First-principles data

crystal & symmetry & theory & remark & result \\
\hline
ScCo$_{4}$B & P6/mmm & r2SCAN & - & net magnetic moment per f.u. 0.00 μ_B \\
Ga$_{2}$C & C2 & r2SCAN & - & magnetic moment per formula unit 0.00 μB \\
Ti2CuAl & P4/mmm & PBE & - & net magnetisation 1.06 μB per formula unit \\
Mg2Zn3O8H8Br4Cl2 & P-1 & r2SCAN+rVV10 & - & net magnetic moment 0.00 μB per formula unit \\
Fe$_{5}$CoRh$_{2}$ & I4/mmm & HSE06 & - & total spin moment 19.13 μB/formula unit \\
Hf$_{3}$BN$_{5}$ & R$\bar{3}$c & r2SCAN & - & total magnetic moment 0.00 μB/formula unit \\
MoMnC & Fdd2 & r2SCAN & - & magnetic moment per formula unit 0.00 μB \\
AgErS$_{2}$ & R$\bar{3}$m & HSE06 & another spin order may be lower & magnetic moment 3.0 μB/formula unit \\
Mg$_{4}$CoPd$_{2}$Ag & R$\bar{3}$m & PBEsol & not the ground state & net magnetisation 0.71 μB per formula unit \\
ZnPdV$_{2}$O$_{6}$ & Cm & r2SCAN+U & the magnetic order is undecided & total spin moment per formula unit 0.33 μB \\
K$_{2}$AuAl$_{3}$Te$_{6}$ & C2/c & r2SCAN & - & total magnetic moment 0.00 μB per formula unit \\
HfNb2Mo & Fm-3m & r2SCAN & - & total magnetic moment 0.00 μB/formula unit \\